First-principles data

MnRu3Pt2Pd2 (Pmmm, no. 47) by PBEsol (remark: not the ground state) → magnetic moment per formula unit 1.19 μB
Sr4SnSi3N8 (P1, no. 1) by r2SCAN → magnetic moment 0.00 μB/formula unit
TaW2Co3P3 (Amm2, no. 38) by PBE → magnetic moment per formula unit 0.00 μB
CrNi5 (P-62m) by r2SCAN → net magnetic moment 5.54 μB per formula unit
BaTa2O6 (Fm-3m, no. 225) by r2SCAN → total magnetization 0.00 μB per formula unit
LiLu2NbO6 (Pnnm) by HSE06 → total magnetization 0.00 μB per formula unit
Hf2TiN2 (Immm, no. 71) by r2SCAN → net moment per formula unit 0.00 μB
CoFe8Pt3 (P2/m, no. 10) by PBEsol (remark: another spin order may be lower) → total spin moment per formula unit 23.21 μB